| crystal | symmetry | case | experiment | functional | calculated electronic band gap [eV] |
|---|---|---|---|---|---|
| Ba2ZnN2 | I4/mmm | - | - | HSE06@PBE | 1.33 |
| Ca2Ti3O8 | Cmm2, orthorhombic | - | - | HSE06 | 4.40 |
| Rb2ReI2Cl4 | I4/m | - | - | r2SCAN+rVV10 | 1.90 |
| NaN3 | R-3m, rhombohedral | +3% uniaxial strain along [11-20], other dimensions held | - | HSE06@PBE | 5.28 |
| Ce2C3 | I-43d | - | band gap = 0 eV (Pu2C3 type, metallic, no gap) | r²SCAN | 0.00 |
| Na2ZnGeSe4 | I-4 | - | - | HSE06 | 2.65 |
| AlTeI | Pmmn | - | - | rev-vdW-DF2 | 0.43 |
| otavite (CdCO3) | R-3c, rhombohedral | - | - | r²SCAN | 3.47 |
| HfSSe | - | sheet, +1.6% uniaxial strain along a shortest lattice vector, other dimensions held | - | HSE06 | 1.55 |
| ordered Ta0.5Nb0.5P | Pmm2, orthorhombic | +1% uniaxial strain along [100], other dimensions held | - | PBEsol | 0.00 |
| Pb2MnTeO6 | C2/m | - | - | r2SCAN+U | 2.22 |
| NbI2Cl3 | Pmn21, orthorhombic | - | - | r2SCAN+rVV10 | 1.78 |